DFT results

Eliashberg theory (on r²SCAN's linear response, with PBEsol's spin-orbit correction) run on tetragonal Hf₃Te₂ (#139) finished: linear specific heat coefficient γel (r2SCAN, incl. any SOC correction) = 5.87 mJ/(mol K²), Tc (anisotropic Eliashberg, r2SCAN, any SOC correction included) = 0.4 K, EPC constant λ = 0.38, isotropic Eliashberg Tc (r2SCAN, SOC-corrected where applicable) = 0.0 K, electron–phonon coupling constant times mean square phonon energy (r2SCAN, including any spin–orbit correction) = 43 meV², logarithmic moment ω_log of the Eliashberg spectral function at the r2SCAN level, after any spin-orbit correction = 8.6 meV